{"compound": "Ba6Sb2AsN", "space_group": "P21/c, No. 14", "method": "r2SCAN+rVV10", "elastic constant (C11) [GPa]": 39.9, "elastic constant (C12) [GPa]": 27.8, "elastic constant (C13) [GPa]": 27.0, "elastic constant (C22) [GPa]": 50.0, "elastic constant (C23) [GPa]": 22.1, "elastic constant (C33) [GPa]": 55.4}
{"compound": "NiPtBi2", "space_group": "P-3m1", "method": "DFT (r2SCAN)", "elastic constant (C11) [GPa]": 148, "elastic constant (C12) [GPa]": 85.0, "elastic constant (C13) [GPa]": 84.6, "elastic constant (C33) [GPa]": 176, "elastic constant (C44) [GPa]": 41.7, "elastic constant (C14) [GPa]": 9.7}
{"compound": "strontium zinc tin silicide (Sr2Zn2SnSi)", "space_group": "P-6m2, No. 187", "method": "DFT (r2SCAN)", "elastic constant (C11) [GPa]": 116, "elastic constant (C12) [GPa]": 26.6, "elastic constant (C13) [GPa]": 26.4, "elastic constant (C33) [GPa]": 61.7, "elastic constant (C44) [GPa]": 32.2}
{"compound": "iron niobium oxide (FeNbO4)", "space_group": "Pnc2, No. 30", "method": "r2SCAN+U", "elastic constant (C44) [GPa]": 65.7, "elastic constant (C55) [GPa]": 67.5, "elastic constant (C66) [GPa]": 99.3}